Q: What does r2SCAN+rVV10 give for skutterudite IrSb3(110) with a hexagonal Hf(0001) overlayer?
A: The smallest cross-interface atomic separation is 2.50 Å.

Task: estimate the BEEF-vdW result for BaCu2Te2 in P-3m1 (remark: without LO-TO splitting).
Answer: highest Γ-point phonon frequency 129 cm^-1

Q: What does r2SCAN give for La11Ni4Sn6 in C2/m, monoclinic?
A: The average QTAIM charge of La is 1.25 e, the average QTAIM charge of Ni is -0.96 e and the average QTAIM charge of Sn is -1.66 e.

Q: What does r2SCAN give for LuU4O4S5 in I4/mmm?
A: The average imaginary part of the interband relative permittivity (800–2500 nm) is 3.7.

Q: What does r2SCAN give for CaPtSb in Pnma, orthorhombic?
A: The ε2 at 0.5 eV excluding the intraband (Drude) term is 21, the ε2 at 0.75 eV excluding the intraband (Drude) term is 26, the ε2 at 1 eV excluding the intraband (Drude) term is 20, the ε2 at 1.25 eV excluding the intraband (Drude) term is 16, the ε2 at 1.5 eV excluding the intraband (Drude) term is 8.7 and the ε2 at 2 eV excluding the intraband (Drude) term is 8.3.

Q: What does r2SCAN give for ordered NaMg0.75Cd0.25H3 in P-1, triclinic?
A: The G is 28 GPa and the E is 69 GPa.

Q: What does r2SCAN give for Zr6Cu5Zn in Immm, orthorhombic?
A: The Bader volume averaged over Zr sites is 16.0 Å3, the Bader volume averaged over Cu sites is 19.1 Å3 and the Bader volume averaged over Zn sites is 19.4 Å3.

Task: estimate the r2SCAN+rVV10 result for Cs8OCl3F3 in R-3m.
Answer: Bader volume averaged over Cs sites 37.8 Å3, Bader volume averaged over O sites 19.3 Å3, Bader volume averaged over Cl sites 37.5 Å3 and Bader volume averaged over F sites 18.2 Å3